Calculated properties

Calculations on CdTe (100) covered by TiRu (100) with r²SCAN+rVV10 with HSE06 band edges (remark: this method failed a lab check: a barrier's change between two metals on one substrate) yield a Schottky barrier Φ_n of 0.48 eV and a Schottky barrier Φ_p of 0.81 eV.

Calculations on anatase HfO2 in I41/amd with DFT-HSE06 yield a calculated band gap of 6.1 eV. Measurements on HfO2 (monoclinic, P21/c) find a band gap of 5.8 eV.

Calculations on FeNiP in I4̄m2 with DFT-r2SCAN yield a modulus of rigidity of 79.1 GPa, a modulus of elasticity in tension of 200 GPa, a Poisson ratio (ν) of 0.27, a density of 6.66 g/cm^3, a bulk modulus of 143 GPa and a universal elastic anisotropy index of 0.06.

Calculations on MgInH₅ in Immm with AM05 (remark: doubtful: it includes the strain energy of another functional's geometry) yield an enthalpy of formation of 0.2 eV/atom.

With r²SCAN + SOC, we obtain for holes in BaRh₂B₂ in I4/mmm (remark: The undoped crystal's own electrons and holes change the coefficient by 10 μV/K or more up to 10²¹ per cm³ at 300 K, up to 10²¹ at 600 K and up to 10²¹ at 900 K, and the second set's often at heavier doping and lower temperature too. Those values hang on the overlap, and on giving electrons and holes the same relaxation time. r2SCAN can close a real gap) a Seebeck coefficient S at T = 300 K and doping concentration 1e+18 cm⁻³ of 14 μV/K, a Seebeck coefficient S at T = 300 K and doping concentration 1e+19 cm⁻³ of 14 μV/K, a Seebeck coefficient S at T = 300 K and doping concentration 1e+20 cm⁻³ of 14 μV/K and a Seebeck coefficient S at T = 300 K and doping concentration 1e+21 cm⁻³ of 11 μV/K.

Calculations on a native zinc interstitial in monoclinic zinc metasilicate pyroxene with r²SCAN with HSE06 band edges (remark: further charges may be stable) yield a charge-state transition level (0/2+) referenced to the VBM of 4.49 eV and a charge-state transition level (0/2+) under the CBM of 1.06 eV.

Calculations on Rb4PdP2S8 in P-1 with r²SCAN+rVV10 shifted to the HSE06 gap yield a n(589 nm) at 27° from the b axis of 2.03, a n(589 nm) at 11° from the a axis of 2.04 and a principal index of refraction at λ = 589 nm with vibration direction 36° from c of 2.30.

With r²SCAN+rVV10, we obtain for TlInGe₂Cl₈ in P1̄ a volume of 27 Å^3/atom.

Calculations on L21 ZrAu₂In with DFT-PBEsol yield a lowest optical phonon frequency at Γ (imaginary shown as negative) of 85.20 cm^-1, an electron-phonon coupling constant λ of 0.525 and an electron mean free path at 300 K of 5.806 nm.

With r²SCAN+D3(BJ), we obtain for a chlorine dopant on a selenium site (site 2 of 2) in ordered Mg₀.₅Zn₀.₅Se in Pmc2₁ (1/16 substitution) a ΔE_sub of 1.3 eV.

With r²SCAN+rVV10, we obtain for K₃CeSc₃Se₈ in R3̄m a V_zz(Sc) of 0.37 ×10²¹ V/m², an electric field gradient asymmetry η at the scandium nucleus of 0.88, a Sc quadrupolar coupling magnitude of 1.94 MHz and a highest pure quadrupole resonance frequency of scandium of 0.382 MHz.

Calculations on Fr₂PdPo₂ in Immm with r²SCAN+rVV10 shifted to the HSE06 gap yield a calculated blueshift of the absorption onset from the bandgap of 0.81 eV, a direct absorption onset at α = 10 μm⁻¹ of 1.78 eV and a theoretical maximum power conversion efficiency of a 0.5 μm thick solar cell from direct absorption of 11.7 %.

Calculations on a carbon dopant on a phosphorus site in skutterudite cobalt triphosphide (growth conditions giving the lowest defect formation energy) with r²SCAN with HSE06 band edges yield a formation energy ΔE_f with the Fermi level at the center of the bandgap of 2.34 eV.

With r²SCAN+U, we obtain for CaCrP₂O₇ in P1̄ (at 600 kelvin) a median mean free path Λ of thermal energy carriers of 1.6 nm, a median speed of heat-carrying phonons of 2.7 km/s and a median phonon scattering time for heat-carrying modes of 0.61 ps.

Calculations on Cs₂Zn₃Te₄ in Ibam with DFT-r2SCAN yield a density of 5.10 g/cm^3, a decomposition energy (negative if stable) of -15 meV per atom and a cohesive energy of the solid of 2.52 eV/atom.

With DFT-r2SCAN, we obtain for Au₄GeBi in F4̄3m an imaginary part of the dielectric constant due to interband transitions at 0.5 eV of 31, an imaginary part of the dielectric constant due to interband transitions at 0.75 eV of 44, an imaginary part of the dielectric constant due to interband transitions at 1 eV of 49, an imaginary part of the dielectric constant due to interband transitions at 1.25 eV of 40, an imaginary part of the dielectric constant due to interband transitions at 1.5 eV of 31 and an imaginary part of the dielectric constant due to interband transitions at 2 eV of 21.

Calculations on Zr₅Mo₂ in I4/mmm (keeping the Nb₅Mo₂ lattice) with DFT-HSE06 yield a calculated band gap of 0.0 eV.

With r²SCAN with HSE06 band edges, we obtain for Te on As's site in CoAs2 in P21/c (site 4e at 0.35 0.63 0.13) a charge-state transition level (0/+) referenced to the VBM of 0.27 eV and a charge-state transition level (0/+) under the CBM of 0.01 eV.

With r²SCAN+U, we obtain for PbCrO(BO₃) in Pnma (at 300 kelvin) a lattice heat conductivity of 7.0 W m⁻¹ K⁻¹, a lattice contribution to thermal conductivity in the isotopically pure limit of 7.1 W m⁻¹ K⁻¹, a κ_L at 100 nm grain size of 3.9 W m⁻¹ K⁻¹, a thermal diffusivity due to phonons of 3.1 mm²/s, a C_V of 2.28 MJ/(m³ K) and a heat-capacity-weighted anharmonic phonon linewidth as a percentage of frequency of 1.2.

With DFT-r2SCAN, we obtain for the 121Sb Mössbauer effect in HfZr₂Pd₄Sb₄ in I4̄2m an average isomer shift relative to InSb of 1.73 mm/s.

Calculations on Ni₁₃Rh₂ in P1̄ with DFT-r2SCAN yield a m(Rh) of 0.79 μB.

Calculations on a carbon dopant on a nitrogen site in BN (boron nitride) in F4̄3m with DFT-HSE06 (remark: further charges may be stable) yield a charge-state transition level (-/0) referenced to the VBM of 1.10 eV and a charge-state transition level (-/0) under the CBM of 4.69 eV.

Calculations on 2H-tungsten telluride in P6₃/mmc (+1.5% strain along [112̄0], no Poisson relaxation) with DFT-HSE06 yield a calculated band gap of 1.2 eV. As measured, WTe2 (1T', 6-layer polytype) has a band gap of 0.06 eV (quantum spin Hall monolayer on bilayer graphene/6H-SiC, scanning tunneling spectroscopy).

Calculations on a vanadium dopant on a niobium site in Nb₃Te₄ in P6₃/m (1/12 substitution) with DFT-r2SCAN yield a density of states within about 0.4 eV of the Fermi energy of 0.428 states/eV per atom.